Computed values

[AM05] ZrRhAl2 (space group Cmcm, orthorhombic): volume of the unit cell = 265.1 Å³, number of formula units Z = 4
[PBEsol] Y2CuInC (space group P4/mmm, tetragonal): volume of the unit cell (5 atoms) = 95.87 Å³
[r2SCAN+rVV10] C15H9F5N2O (space group P-1): volume of the unit cell (Z = 2) = 618.9 Å³, volume per atom = 9.670 Å³
[r²SCAN] LuScO3 (space group R3c): volume of the unit cell (hexagonal axes) = 375.9 Å³, number of formula units Z = 6, volume per atom = 12.53 Å³
[MACE-MPA-0 (machine-learned potential)] YNbO4 (space group P-4m2, tetragonal): volume of the unit cell (6 atoms) = 70.76 Å³, volume per atom = 11.79 Å³
[r²SCAN] BiPd2O4 (space group P-1, triclinic): volume of the unit cell = 180.7 Å³, number of atoms in the cell = 14
[N12] Ti2NbC2Si (space group P63mc): volume of the unit cell = 141.3 Å³, number of formula units Z = 2, volume per atom = 11.77 Å³
[r²SCAN] TaRh2Cu (space group P4/mmm, tetragonal): volume of the unit cell (Z = 1) = 56.00 Å³
[rMS-RPBEl] Zr3MnAl3Si2 (space group P-62m, hexagonal): volume of the unit cell (9 atoms) = 150.9 Å³
[PBEsol] Pd4Mg3Al (space group Im-3m, cubic): volume of the unit cell (16 atoms) = 240.8 Å³
[r²SCAN] Ti6PtTe2 (space group P-62m, hexagonal): volume of the unit cell (9 atoms) = 162.6 Å³, volume per atom = 18.07 Å³
[HSEsol] HgZn3Se4 (space group Pmn21): volume of the unit cell (16 atoms) = 379.5 Å³